According to r2SCAN meta-GGA, Hf5TiN5 in C2/m has an unscreened Drude plasma energy of 3.92 eV, a minimum unscreened plasma energy over polarizations of 3.42 eV, a lowest bulk plasmon energy of 19.78 eV, a −ε1/ε2 at 633 nm of 0.55, a solar absorptance αs (opaque) of 38 % and a fraction of daylight transmitted by a 10-nm-thick film of 36 %. At the r2SCAN meta-GGA level, La2RuPd in Amm2, No. 38 shows an unscreened Drude plasma energy of 2.95 eV, a minimum unscreened plasma energy over polarizations of 2.64 eV, a lowest bulk plasmon energy of 12.06 eV, a −ε1/ε2 at 633 nm of 0.02, a solar absorptance αs (opaque) of 45 % and a fraction of daylight transmitted by a 10-nm-thick film of 24 %. According to r2SCAN meta-GGA, LaNbSn in P4/nmm, No. 129 has an unscreened Drude plasma energy of 3.07 eV, a minimum unscreened plasma energy over polarizations of 1.57 eV, a lowest bulk plasmon energy of 14.13 eV, a solar absorptance αs (opaque) of 49 %, a fraction of daylight transmitted by a 10-nm-thick film of 21 % and a hyperbolic window width of 0.00 eV. According to r2SCAN meta-GGA, Ag5Au6Zn in Cmmm has an unscreened Drude plasma energy of 8.06 eV, a minimum unscreened plasma energy over polarizations of 7.84 eV, a −ε1/ε2 at 633 nm of 5.0, a solar absorptance αs (opaque) of 16 %, a fraction of daylight transmitted by a 10-nm-thick film of 57 % and a hyperbolic window width of 0.00 eV. At the r2SCAN meta-GGA level, HfCoCu in Cmcm shows an unscreened Drude plasma energy of 4.11 eV, a minimum unscreened plasma energy over polarizations of 3.63 eV, a lowest bulk plasmon energy of 15.18 eV, a −ε1/ε2 at 633 nm of 0.01, a solar absorptance αs (opaque) of 38 % and a fraction of daylight transmitted by a 10-nm-thick film of 17 %. At the r2SCAN meta-GGA level, Pd6SnTe in P4/mmm, No. 123 shows an unscreened Drude plasma energy of 3.82 eV, a minimum unscreened plasma energy over polarizations of 3.31 eV, a lowest bulk plasmon energy of 20.98 eV, a −ε1/ε2 at 633 nm of 0.22, a solar absorptance αs (opaque) of 38 % and a fraction of daylight transmitted by a 10-nm-thick film of 18 %. According to r2SCAN meta-GGA, Pd8SnAs2 in C2/m, No. 12 has an unscreened Drude plasma energy of 4.41 eV, a minimum unscreened plasma energy over polarizations of 3.89 eV, a lowest bulk plasmon energy of 14.42 eV, a −ε1/ε2 at 633 nm of 0.31, a solar absorptance αs (opaque) of 40 % and a fraction of daylight transmitted by a 10-nm-thick film of 28 %. According to r2SCAN meta-GGA, SrPt2ZnGa2 in P-3m1 has an unscreened Drude plasma energy of 6.33 eV, a minimum unscreened plasma energy over polarizations of 2.65 eV, a lowest bulk plasmon energy of 13.63 eV, a −ε1/ε2 at 633 nm of 0.34, a solar absorptance αs (opaque) of 34 % and a fraction of daylight transmitted by a 10-nm-thick film of 41 %. At the r2SCAN meta-GGA level, La2Pd2Pt4Si in I4/mmm, No. 139 shows an unscreened Drude plasma energy of 3.34 eV, a minimum unscreened plasma energy over polarizations of 3.10 eV, a lowest bulk plasmon energy of 11.63 eV, a −ε1/ε2 at 633 nm of 0.13, a solar absorptance αs (opaque) of 44 % and a fraction of daylight transmitted by a 10-nm-thick film of 28 %. At the r2SCAN meta-GGA level, La2RuRh3P4 in P-4m2, No. 115 shows an unscreened Drude plasma energy of 3.58 eV, a minimum unscreened plasma energy over polarizations of 1.93 eV, a lowest bulk plasmon energy of 18.01 eV, a solar absorptance αs (opaque) of 49 %, a fraction of daylight transmitted by a 10-nm-thick film of 30 % and a hyperbolic window width of 0.00 eV. According to r2SCAN meta-GGA, NiPtAl in I4mm has an unscreened Drude plasma energy of 5.82 eV, a minimum unscreened plasma energy over polarizations of 5.75 eV, a lowest bulk plasmon energy of 20.30 eV, a −ε1/ε2 at 633 nm of 0.35, a solar absorptance αs (opaque) of 37 % and a fraction of daylight transmitted by a 10-nm-thick film of 36 %. According to r2SCAN meta-GGA, Ca19Ag8N7 in Fm-3m has an unscreened Drude plasma energy of 2.06 eV, a lowest bulk plasmon energy of 10.49 eV, a −ε1/ε2 at 633 nm of 0.19, a solar absorptance αs (opaque) of 57 %, a fraction of daylight transmitted by a 10-nm-thick film of 44 % and an average interband ε₂ between 800 and 2500 nm of 9.1. According to r2SCAN meta-GGA, SrNiAs in P-6m2, No. 187 has an unscreened Drude plasma energy of 4.25 eV, a minimum unscreened plasma energy over polarizations of 1.36 eV, a lowest bulk plasmon energy of 13.41 eV, an interband absorption onset energy of 0.52 eV, a solar absorptance αs (opaque) of 50 % and a fraction of daylight transmitted by a 10-nm-thick film of 51 %. According to r2SCAN meta-GGA, Sc5GaS4 in I4/m, No. 87 has an unscreened Drude plasma energy of 3.84 eV, a minimum unscreened plasma energy over polarizations of 3.62 eV, a lowest bulk plasmon energy of 18.80 eV, a −ε1/ε2 at 633 nm of 0.00, a solar absorptance αs (opaque) of 51 % and a fraction of daylight transmitted by a 10-nm-thick film of 39 %. At the r2SCAN meta-GGA level, BaPd3Sb2 in C2/m, No. 12 shows an unscreened Drude plasma energy of 3.37 eV, a minimum unscreened plasma energy over polarizations of 2.03 eV, a lowest bulk plasmon energy of 12.16 eV, a −ε1/ε2 at 633 nm of 0.18, a solar absorptance αs (opaque) of 46 % and a fraction of daylight transmitted by a 10-nm-thick film of 42 %. At the r2SCAN meta-GGA level, Ti4Rh7Ge6 in Im-3m shows an unscreened Drude plasma energy of 1.88 eV, a lowest bulk plasmon energy of 19.79 eV, a solar absorptance αs (opaque) of 44 %, a fraction of daylight transmitted by a 10-nm-thick film of 17 % and an average interband ε₂ between 800 and 2500 nm of 29. According to r2SCAN meta-GGA, Mg2AgAl in Cmcm, No. 63 has an unscreened Drude plasma energy of 5.53 eV, a minimum unscreened plasma energy over polarizations of 4.64 eV, a lowest bulk plasmon energy of 11.79 eV, a −ε1/ε2 at 633 nm of 0.84, a solar absorptance αs (opaque) of 23 % and a fraction of daylight transmitted by a 10-nm-thick film of 15 %. At the r2SCAN meta-GGA level, BaPdAgAu in R3m, No. 160 shows an unscreened Drude plasma energy of 4.67 eV, a minimum unscreened plasma energy over polarizations of 2.86 eV, a lowest bulk plasmon energy of 19.88 eV, a −ε1/ε2 at 633 nm of 0.15, a solar absorptance αs (opaque) of 46 % and a fraction of daylight transmitted by a 10-nm-thick film of 47 %. According to r²SCAN+rVV10, ScZr2Te4 in C2/m, No. 12 has an unscreened Drude plasma energy of 2.35 eV, a minimum unscreened plasma energy over polarizations of 1.48 eV, a lowest bulk plasmon energy of 17.16 eV, a solar absorptance αs (opaque) of 62 %, a fraction of daylight transmitted by a 10-nm-thick film of 45 % and a hyperbolic window width of 0.00 eV. According to r2SCAN meta-GGA, PrRhIn in P-62m, No. 189 has an unscreened Drude plasma energy of 3.35 eV, a minimum unscreened plasma energy over polarizations of 2.82 eV, a lowest bulk plasmon energy of 12.74 eV, a solar absorptance αs (opaque) of 41 %, a fraction of daylight transmitted by a 10-nm-thick film of 23 % and a hyperbolic window width of 0.00 eV. At the r2SCAN meta-GGA level, HfTi3C2As2 in P3m1 shows an unscreened Drude plasma energy of 3.96 eV, a minimum unscreened plasma energy over polarizations of 3.52 eV, a lowest bulk plasmon energy of 20.54 eV, a solar absorptance αs (opaque) of 50 %, a fraction of daylight transmitted by a 10-nm-thick film of 27 % and a hyperbolic window width of 0.00 eV. At the r2SCAN meta-GGA level, BaZn2Sn2 in P4/nmm shows an unscreened Drude plasma energy of 4.65 eV, a minimum unscreened plasma energy over polarizations of 1.88 eV, a lowest bulk plasmon energy of 11.46 eV, a solar absorptance αs (opaque) of 42 %, a fraction of daylight transmitted by a 10-nm-thick film of 18 % and a hyperbolic window width of 0.32 eV. At the r2SCAN meta-GGA level, Sc6Au5 in Immm shows an unscreened Drude plasma energy of 3.23 eV, a minimum unscreened plasma energy over polarizations of 2.68 eV, a lowest bulk plasmon energy of 11.92 eV, a −ε1/ε2 at 633 nm of 0.58, a solar absorptance αs (opaque) of 42 % and a fraction of daylight transmitted by a 10-nm-thick film of 55 %. According to r2SCAN meta-GGA, Er5Au2Bi in I4/mcm, No. 140 has an unscreened Drude plasma energy of 2.22 eV, a minimum unscreened plasma energy over polarizations of 2.00 eV, a lowest bulk plasmon energy of 13.58 eV, a −ε1/ε2 at 633 nm of 0.19, a solar absorptance αs (opaque) of 47 % and a fraction of daylight transmitted by a 10-nm-thick film of 38 %. At the r2SCAN meta-GGA level, Ti4C3 in R-3m, No. 166 shows an unscreened Drude plasma energy of 2.87 eV, a minimum unscreened plasma energy over polarizations of 2.38 eV, a lowest bulk plasmon energy of 12.40 eV, a solar absorptance αs (opaque) of 49 %, a fraction of daylight transmitted by a 10-nm-thick film of 27 % and a hyperbolic window width of 0.00 eV. At the r2SCAN meta-GGA level, MgGa in C2/m, No. 12 shows an unscreened Drude plasma energy of 7.69 eV, a minimum unscreened plasma energy over polarizations of 6.89 eV, a lowest bulk plasmon energy of 13.07 eV, a −ε1/ε2 at 633 nm of 1.3, a solar absorptance αs (opaque) of 17 % and a fraction of daylight transmitted by a 10-nm-thick film of 15 %. According to r2SCAN meta-GGA, SrCaZnGa in Amm2, No. 38 has an unscreened Drude plasma energy of 3.42 eV, a minimum unscreened plasma energy over polarizations of 2.16 eV, a lowest bulk plasmon energy of 10.63 eV, a −ε1/ε2 at 633 nm of 0.79, a solar absorptance αs (opaque) of 39 % and a fraction of daylight transmitted by a 10-nm-thick film of 44 %. According to r2SCAN meta-GGA, Sc2Rh5AuB2 in P4/mbm, No. 127 has an unscreened Drude plasma energy of 3.85 eV, a minimum unscreened plasma energy over polarizations of 2.29 eV, a lowest bulk plasmon energy of 19.08 eV, a −ε1/ε2 at 633 nm of 0.04, a solar absorptance αs (opaque) of 43 % and a fraction of daylight transmitted by a 10-nm-thick film of 20 %. At the r2SCAN meta-GGA level, NaClF5 in Cmcm, No. 63 shows an unscreened Drude plasma energy of 2.78 eV, a minimum unscreened plasma energy over polarizations of 0.03 eV, a lowest bulk plasmon energy of 3.05 eV, an interband absorption onset energy of 3.42 eV, a transparency bandwidth above the plasmon resonance of 0.36 eV and a solar absorptance αs (opaque) of 67 %. According to r2SCAN meta-GGA, TmAg2In in Fm-3m, No. 225 has an unscreened Drude plasma energy of 5.09 eV, a lowest bulk plasmon energy of 11.99 eV, a −ε1/ε2 at 633 nm of 0.03, a solar absorptance αs (opaque) of 42 %, a fraction of daylight transmitted by a 10-nm-thick film of 23 % and an average interband ε₂ between 800 and 2500 nm of 19. At the r2SCAN meta-GGA level, Y2Pd2In in P4/mbm, No. 127 shows an unscreened Drude plasma energy of 3.66 eV, a minimum unscreened plasma energy over polarizations of 3.25 eV, a lowest bulk plasmon energy of 12.39 eV, a −ε1/ε2 at 633 nm of 0.16, a solar absorptance αs (opaque) of 41 % and a fraction of daylight transmitted by a 10-nm-thick film of 32 %. According to r2SCAN meta-GGA, Pd4TlSb2As in Imm2 has an unscreened Drude plasma energy of 4.79 eV, a minimum unscreened plasma energy over polarizations of 4.21 eV, a lowest bulk plasmon energy of 15.13 eV, a −ε1/ε2 at 633 nm of 0.58, a solar absorptance αs (opaque) of 33 % and a fraction of daylight transmitted by a 10-nm-thick film of 28 %.